At the r²SCAN+U level, Ni3LiO4 [I4/mmm] (remark: the magnetic order is undecided) shows a net magnetisation of 0.00 μB per formula unit.